| Crystal | Space group | Functional | Remark | Result |
|---|---|---|---|---|
| W3Ge4 | I4/mmm, No. 139 | HSE06 | - | cell volume 210.0 Å³; number of atoms in the cell 14; volume per atom 15.00 Å³ |
| Cu2Ge3O8 | C2/m, No. 12 | r²SCAN | not the ground state | cell volume 267.9 Å³; number of formula units Z 2 |
| Li3Ba2NbN4 | C2/c, No. 15 | r²SCAN | - | cell volume (Z = 4) 615.8 Å³ |
| VReB2 | I41md, No. 109 | r²SCAN | - | cell volume (16 atoms) 150.2 Å³ |
| Ce4AuCdCu2 | Pmmm, No. 47 | PBE | - | cell volume (Z = 1) 180.8 Å³ |
| Ga2PAs | P3m1, No. 156 | GFN1-xTB (tight binding) | - | cell volume 278.4 Å³; number of formula units Z 3; volume per atom 23.20 Å³ |
| tin tetraborate | Pmn21, No. 31 | r²SCAN | - | cell volume (24 atoms) 205.0 Å³; volume per atom 8.540 Å³ |
| Cu4Zn | I4/mmm, No. 139 | optB86b-vdW | - | cell volume 120.7 Å³; number of formula units Z 2 |